Simulation summary

GGA-PBEsol predicts that LiLu₂OsO₆ [P2₁/c] has a unit cell volume of 219.1 Å³ and a number of atoms in the cell of 20.
PBEsol+U predicts that calcium titanate [R3m] has a unit cell volume (hexagonal axes) of 174.0 Å³ and a number of atoms in the cell of 15.
SevenNet-l3i5+D3(BJ) (machine-learned potential) gives polar orthorhombic hafnium oxide [Pca2₁] a unit cell volume of 133.1 Å³ and a number of formula units Z of 4.
r²SCAN predicts that YScZrO₅ [P1̄] has a unit cell volume (32 atoms) of 405.8 Å³.
GGA-PBEsol predicts that CrAu2Pd [P4/mmm] has a unit cell volume of 62.50 Å³ and a number of formula units Z of 1.
LDA predicts that BaBiPO₆ [P312] has a unit cell volume (9 atoms) of 129.5 Å³.
SevenNet-0 (machine-learned potential) predicts that AlB₂P₂Sb [P3m1] has a unit cell volume of 100.7 Å³ and a number of formula units Z of 1.
GGA-PBEsol predicts that pyrite-type magnesium peroxide has a unit cell volume of 113.7 Å³ and a number of formula units Z of 4.